First-principles data

1. HgFe(SCN)4 (I-4, no. 82): r2SCAN valence band edge splitting ΔEv between spin channels 1.46 eV, fully spin-polarised energy range at the bottom of the conduction band 0.67 eV
2. CsBa2NpI8 (P2/m, no. 10): r2SCAN+U valence band edge splitting ΔEv between spin channels 0.22 eV, fully spin-polarised energy range at the bottom of the conduction band 0.81 eV
3. CsCeI4 (C2/c, no. 15): r2SCAN+U valence band edge splitting ΔEv between spin channels 0.01 eV, fully spin-polarised energy range at the bottom of the conduction band 0.32 eV
4. LiEu4(CN2)3I3 (P63/mmc): r2SCAN valence band edge splitting ΔEv between spin channels 2.91 eV, fully spin-polarised energy range at the bottom of the conduction band 0.61 eV
5. Na3AmF6 (P2_1/c, no. 14): r2SCAN valence band edge splitting ΔEv between spin channels 3.90 eV, fully spin-polarised energy range at the bottom of the conduction band 2.20 eV
6. PbZnMnF6 (P-31c, no. 163): r2SCAN+U valence band edge splitting ΔEv between spin channels 1.32 eV, fully spin-polarised energy range at the bottom of the conduction band 0.21 eV
7. NdCrOS2 (C2/m, no. 12): r2SCAN valence band edge splitting ΔEv between spin channels 0.06 eV, fully spin-polarised energy range at the bottom of the conduction band 0.42 eV
8. TlCrBr4 (C2/c, no. 15): r2SCAN+U+rVV10 valence band edge splitting ΔEv between spin channels 0.01 eV, fully spin-polarised energy range at the bottom of the conduction band 1.44 eV
9. MgMnCl6 (C2): r2SCAN+U+rVV10 valence band edge splitting ΔEv between spin channels 0.05 eV, fully spin-polarised energy range at the bottom of the conduction band 1.79 eV
10. NaPdH2F8 (P-1, no. 2): r2SCAN+rVV10 valence band edge splitting ΔEv between spin channels 0.15 eV, fully spin-polarised energy range at the bottom of the conduction band 2.32 eV
11. C16H24Cl4CuN2 (C2, no. 5): r2SCAN+rVV10 valence band edge splitting ΔEv between spin channels 0.39 eV, fully spin-polarised energy range at the bottom of the conduction band 2.51 eV
12. lindgrenite (Cu3Mo2O8(OH)2): r2SCAN+U valence band edge splitting ΔEv between spin channels 0.03 eV, fully spin-polarised energy range at the bottom of the conduction band 0.14 eV